First-principles data

## MgTiN2 (space group I41/amd)
PET-MAD-S 1.6 (machine-learned potential) results
volume of the unit cell (Z = 4): 156.0 Å³

## rhombohedral GeSiC$_{2}$ (space group R3m)
r2SCAN+rVV10 results
volume of the unit cell (hexagonal axes): 139.6 Å³
number of formula units Z: 3

## orthorhombic Rb$_{2}$HfTeS$_{2}$ (space group Cmcm)
r2SCAN+rVV10 results
volume of the unit cell (24 atoms): 778.8 Å³

## W2Co3Ag3 (space group Amm2)
EAM (force field) results
volume of the unit cell (Z = 2): 236.8 Å³
volume per atom: 14.80 Å³

## NbMo (space group R-3m)
MACE-MPA-0 (machine-learned potential) results
volume of the unit cell (hexagonal axes, 6 atoms): 103.5 Å³

## rhombohedral GeSiN$_{2}$ (space group R3m)
PBE+D3(BJ) results
volume of the unit cell (hexagonal axes): 157.8 Å³
number of atoms in the cell: 12

## Zr4TiN5 (space group I4/m)
r²SCAN results
volume of the unit cell: 232.2 Å³
number of formula units Z: 2

## monoclinic ZrTi$_{2}$GeO$_{8}$ (space group P2)
PET-OMat-S (machine-learned potential) results
volume of the unit cell (Z = 1): 147.1 Å³

## tetragonal Be$_{2}$HfF$_{8}$ (space group P4/nnc)
r²SCAN results
volume of the unit cell: 262.0 Å³
number of formula units Z: 2

## orthorhombic GeSiO$_{4}$ (space group Cmmm)
r2SCAN+D3(BJ) results
volume of the unit cell: 101.6 Å³
number of atoms in the cell: 12
volume per atom: 8.467 Å³

## triclinic BaIrO$_{4}$ (space group P$\bar{1}$)
r²SCAN results
volume of the unit cell (Z = 2): 197.4 Å³

## orthorhombic Cd$_{2}$ZnS$_{3}$ (space group Imm2)
Stillinger-Weber (force field) results
volume of the unit cell (Z = 2): 276.2 Å³

## cubic MgMo$_{2}$O$_{4}$ (space group Fd$\bar{3}$m)
DFT-LDA results
volume of the unit cell (56 atoms): 604.4 Å³

## Zr2PSe2 (space group C2/m)
r2SCAN+D3(BJ) results
volume of the unit cell: 222.4 Å³
number of formula units Z: 2

## monoclinic Ge$_{3}$Si$_{3}$N$_{8}$ (space group Pm)
GGA-PBEsol results
volume of the unit cell: 161.5 Å³
number of formula units Z: 1

## orthorhombic Cs$_{2}$KRbSeS (space group I2$_{1}$2$_{1}$2$_{1}$)
PET-MAD-S 1.6+D3(BJ) (machine-learned potential) results
volume of the unit cell: 1018 Å³
number of formula units Z: 4